First-principles data

At the r2SCAN+rVV10 level, roquesite (copper indium sulfide) shows a density of 4.81 g/cm³, an energy above competing phases of -33 meV/atom and a cohesive energy of 3.87 eV/atom. In the lab, it shows a density of 4.8 g/cm³ (roquesite, calculated from X-ray cell). At the r²SCAN level, Na2Ni2O4I (C2/m) shows a density of 4.42 g/cm³, an energy above competing phases of 44 meV/atom and a cohesive energy of 3.94 eV/atom. According to r²SCAN, Fe1 O4 V2 (Fd-3m, cubic) has a density of 5.01 g/cm³ and an energy above competing phases of 1 meV/atom. In the lab, it shows a density of 4.89 g/cm³ (spinel, X-ray density). According to r²SCAN, Hf3 Pb1 (Pm-3m, cubic) has a density of 13.94 g/cm³, a cohesive energy of 5.53 eV/atom and a states at Fermi level of 0.65 per eV per atom. According to GGA-PBE, Co2 Lu1 Nb1 Sb2 (I-42d, tetragonal) has a density of 9.26 g/cm³, an energy above competing phases of -42 meV/atom and a cohesive energy of 5.01 eV/atom. According to r²SCAN, AcMg2Ga2 (P4/mmm) has a density of 5.65 g/cm³, a cohesive energy of 2.98 eV/atom and a states at Fermi level of 0.48 per eV per atom. According to r²SCAN, Sn1 Te1 Zr1 (P4/nmm, tetragonal) has a density of 7.60 g/cm³, an energy above competing phases of -34 meV/atom, a cohesive energy of 4.50 eV/atom and a states at Fermi level of 0.20 per eV per atom. Experimentally, it has a density of 7.826 g/cm³ (tetragonal, calculated from X-ray cell). At the r2SCAN+rVV10 level, Cu1 Nb1 Te2 (P2$_{1}$/m, monoclinic) shows a density of 7.67 g/cm³, an energy above competing phases of 4 meV/atom, a cohesive energy of 4.38 eV/atom and a states at Fermi level of 0.32 per eV per atom. According to r²SCAN, barium yttrium oxide (Fd-3m, cubic) has a density of 5.10 g/cm³, an energy above competing phases of 31 meV/atom and a cohesive energy of 6.65 eV/atom. According to r2SCAN+rVV10, g-carbon nitride (P-6m2, hexagonal) has a density of 2.52 g/cm³, an energy above competing phases of 329 meV/atom and a cohesive energy of 5.74 eV/atom. In the lab, C3N4 (cubic (c-C3N4), primitive) shows a density of 2.62 g/cm³ (X-ray density, recovered to ambient, X-ray diffraction). According to GGA-PBEsol, delta-titanium hydride (Fm-3m, cubic) (under biaxial strain of -4.5% in the (001) plane) has a density of 4.044 g/cm³, a mean distance to the nearest neighbour of 1.886 Å, a shortest distance from Ti to its first shell of neighbours of 1.886 Å, a longest distance from Ti to its first shell of neighbours of 1.886 Å and a strain normal to the (001) plane of 7.198 %. Experimentally, unstrained TiH2 (fcc, Fm-3m) has a density of 3.75 g/cm³. According to r2SCAN+rVV10, silver selenide (P6$_{3}$/mmc, hexagonal) has a density of 7.46 g/cm³, an energy above competing phases of 105 meV/atom, a cohesive energy of 3.03 eV/atom and a states at Fermi level of 0.04 per eV per atom. In experiments on Ag2Se (P212121), the density is 8 g/cm³ and the cohesive energy is 2.91 eV per atom (heats of formation). At the r²SCAN level, Be1 Mn1 O6 Pr2 (R-3, rhombohedral) shows a density of 7.02 g/cm³ and an energy above competing phases of 31 meV/atom. At the r2SCAN+rVV10 level, Cu1 K1 Se1 (P-6m2, hexagonal) shows a density of 4.26 g/cm³ and a cohesive energy of 3.38 eV/atom. At the r²SCAN level, α-NaHg shows a density of 7.41 g/cm³, an energy above competing phases of -22 meV/atom, a cohesive energy of 1.04 eV/atom and a states at Fermi level of 0.36 per eV per atom. According to r²SCAN, Mg3Au2In3 (Pn-3m) has a density of 8.17 g/cm³, a cohesive energy of 2.61 eV/atom and a states at Fermi level of 0.31 per eV per atom.